{"formula": "NbPbAsO6", "sg": "P312, #149", "xc": "DFT-PBE", "volume of the conventional unit cell [Å³]": 127.4, "number of atoms in the cell": 9, "volume per atom [Å³]": 14.16}
{"formula": "NiCo2Si6", "sg": "Immm, #71", "xc": "GFN1-xTB (tight binding)", "volume of the unit cell [Å³]": 251.5, "number of atoms in the cell": 18, "volume per atom [Å³]": 13.97}
{"formula": "A15 GaV3", "xc": "PBE+D3", "volume of the unit cell (8 atoms) [Å³]": 104.9}
{"formula": "Be2Th3Ge3H", "sg": "P-62m, #189", "xc": "DFT-r2SCAN", "volume of the conventional unit cell (9 atoms) [Å³]": 178.5}
{"formula": "InZrY", "sg": "I4mm, #107", "xc": "MACE-MPA-0 (machine-learned potential)", "cell volume V [Å³]": 152.7, "number of formula units Z": 2, "volume per atom [Å³]": 25.46}
{"formula": "Au2Ge3", "sg": "P63/mmc, #194", "xc": "HSEsol", "volume of the conventional unit cell (10 atoms) [Å³]": 194.3, "volume per atom [Å³]": 19.43}
{"formula": "Au4CaSr3As4", "sg": "C2/m, #12", "xc": "DFT-r2SCAN", "unit cell volume [Å³]": 580.5, "number of atoms in the cell": 24}
{"formula": "ZrIr6Al", "sg": "P4/mmm", "xc": "DFT-PBEsol", "conventional cell volume [Å³]": 116.7, "number of formula units Z": 1}
{"formula": "Hg5BeSe5Te", "sg": "Pmm2", "xc": "GAM", "conventional cell volume (Z = 1) [Å³]": 372.8}
{"formula": "Cu12Sb4S13", "sg": "I-43m", "xc": "MS2", "unit cell volume [Å³]": 1083, "number of atoms in the cell": 58}
{"formula": "PbCaTi2O6", "sg": "I-42m", "xc": "DFT (LDA)", "cell volume (20 atoms) [Å³]": 225.7}
{"formula": "double perovskite ZrLa2MgO6", "xc": "r2SCAN+D3(BJ)", "cell volume [Å³]": 262.5, "number of formula units Z": 2, "volume per atom [Å³]": 13.13}
{"formula": "LaCdON", "sg": "R-3m", "xc": "DFT-r2SCAN", "volume of the conventional unit cell (hexagonal axes) [Å³]": 391.0, "number of formula units Z": 6}
{"formula": "In2Cu9Zr", "sg": "R-3m, #166", "xc": "DFT-r2SCAN", "unit-cell volume (hexagonal axes) [Å³]": 504.0, "number of atoms in the cell": 36}
{"formula": "NaO", "sg": "P42/mmc, #131", "xc": "DFT (LDA)", "unit cell volume (4 atoms) [Å³]": 62.95}
{"formula": "Ga2InPtLa", "sg": "F222, #22", "xc": "MACE-MPA-0 (machine-learned potential)", "volume of the conventional unit cell [Å³]": 421.5, "number of formula units Z": 4}